DFT results

Within r2SCAN+U, triclinic Mo6O11 (P-1) is found to have a Mo 4d PDOS at EF (states/eV/Mo atom) of 0.11 and an O 2p PDOS at EF (states/eV/O atom) of 0.043.
Cr2NiPt6 (Fmmm) was studied in r²SCAN, where its Cr 3d PDOS at EF (states/eV/Cr atom) equals 0.80, its Ni 3d PDOS at EF (states/eV/Ni atom) equals 0.98 and its Pt 5d PDOS at EF (states/eV/Pt atom) equals 0.52.
Within r²SCAN, orthorhombic MnPW (Pnma) is found to have a W 5d PDOS at EF (states/eV/W atom) of 0.54, a Mn 3d PDOS at EF (states/eV/Mn atom) of 0.57 and a P 3p PDOS at EF (states/eV/P atom) of 0.063.
Within r2SCAN+rVV10, SrSn2Te4 (Cmcm) is found to have a Sr 4d PDOS at EF (states/eV/Sr atom) of 0.012, a Sn 5s PDOS at EF (states/eV/Sn atom) of 0.022, a Sn 5p PDOS at EF (states/eV/Sn atom) of 0.031, a Te 5s PDOS at EF (states/eV/Te atom) of 0.006 and a Te 5p PDOS at EF (states/eV/Te atom) of 0.055.